Simulation summary

orthorhombic Y2TiO5 (Pnma), Ti on Y's site, site 4c at 0.14 0.25 0.56, in the growth that favours it most | r²SCAN with HSE06 band edges | formation energy with Fermi level in mid gap 0.31 eV
YMn2Si2 (I4/mmm) | r²SCAN | volume 15.8 Å³/atom
orthorhombic Cd2SiO4 (#70) | HSE | isotropic shear modulus 44.6 GPa | isotropic Young's modulus 119 GPa | isotropic Poisson's ratio 0.338 | elastic constant C11 178 GPa | elastic constant C12 59.1 GPa | elastic constant C13 135 GPa
tetragonal MoNi6Cu (#123) | r²SCAN | site moments (Mo) -0.05 μB
monoclinic NbWCo3 (#9) | HSE | computed band gap 0.00 eV
Ba3CaBi2O9 (Immm) | r²SCAN | computed band gap 1.02 eV
Ag6TaF12 (R-3) | r²SCAN | mean phonon frequency (Ag) 89 cm-1 | mean phonon frequency (Ta) 165 cm-1 | mean phonon frequency (F) 243 cm-1
rhombohedral ordered GaP0.125As0.75Sb0.125 (#160), on the lattice of Al8PAs6Sb | r²SCAN | mean distance to the nearest neighbour 2.454 Å | mean distance from the Ga site to its 4 nearest neighbours 2.476 Å
triclinic MgSO4·5H2O (#2) | r²SCAN+rVV10 | gap slope with pressure 141 meV/GPa | computed gap slope with log volume -5.64 eV | computed least direct gap slope with log volume -6.05 eV | hydrostatic bulk modulus 40.1 GPa
monoclinic Sr2Cu3Zn2 (#12) | r²SCAN | mean Bader basin volume (Sr) 21.2 Å³ | mean Bader basin volume (Cu) 21.0 Å³ | mean Bader basin volume (Zn) 19.9 Å³
hexagonal CoRh2 (#194) | r²SCAN | density 11.28 g/cm³ | energy above competing phases 32 meV/atom | cohesive energy 5.19 eV/atom | states at Fermi level 0.81 per eV per atom
tetragonal Sc4CBi2 (#139) | r²SCAN | field gradient Vzz (C) 0.18 ×10²¹ V/m² | field gradient's asymmetry (C) 0.00 | field gradient Vzz (Bi) -9.78 ×10²¹ V/m² | field gradient's asymmetry (Bi) 0.00 | quadrupole coupling size (Bi) 99.8 MHz | highest NQR line (Bi) 16.6 MHz
LaRhIn5 (P4/mmm) | Meep, on r²SCAN | wire-grid extinction ratio at 193 nm 14.7 dB | wire-grid transmittance at 193 nm 30 %
Cs3YF6 (I4/mmm) | HSE | electronic permittivity 2.02 | refractive index 1.42 | birefringence 0.032 | reflectance below the gap 0.030 | electronic polarisability 15.4 Å³ per formula unit
cubic ScMnRhPd (#216) | r²SCAN | interband ε2 (3 eV) 11 | interband ε2 (5 eV) 10
tetragonal LaNiIrAs2 (#129) | r²SCAN | computed band gap with spin-orbit coupling 0.00 eV
Rh6AuIn5 (Cmmm), (132) surface | r²SCAN | work function 4.63 eV
cubic Tl (#225) | r²SCAN | absorption of a small sphere in water (400 to 700 nm) 12 μm²/μm³ | absorption of a small sphere in water (700 to 1350 nm) 2.0 μm²/μm³
rutile HfO2 (#136) | GGA-PBEsol | net moment 0.00 μB/atom
non-crystalline titanium germanium tantalum oxide (Ge/(Ti+Ge+Ta) = 0.41, Ta/(Ti+Ge+Ta) = 0.09) | r²SCAN+rVV10 (remark: a learned potential made the glass) | density 4.333 g/cm³ | Young's modulus 86.1 GPa | mean coordination of the cations 4.88 | mean bond length 1.858 Å | formation energy -2.62 eV/atom
tetragonal CaGaBi2 (#123) | r²SCAN+rVV10 | field gradient Vzz (Ca) -0.67 ×10²¹ V/m² | field gradient's asymmetry (Ca) 0.00 | quadrupole coupling size (Ca) 0.660 MHz | highest NQR line (Ca) 0.141 MHz | field gradient Vzz (Ga) 2.40 ×10²¹ V/m² | field gradient's asymmetry (Ga) 0.00
Zr3TiRu4 (Pmmm) | r²SCAN | field gradient Vzz (Ti) -0.68 ×10²¹ V/m² | field gradient's asymmetry (Ti) 0.31 | quadrupole coupling size (Ti) 4.03 MHz | highest NQR line (Ti) 0.856 MHz
monoclinic Rb2ZrCl4F2 (#12) | r²SCAN+rVV10 | computed band gap 4.15 eV
Rb2ZnI4 (P21/m) | r²SCAN+rVV10 | bulk over shear modulus 2.60 | longitudinal sound speed 2.06 km/s | transverse sound speed 1.04 km/s | mean sound speed 1.16 km/s | Debye temperature 99 K | minimum lattice thermal conductivity 0.19 W/(m K)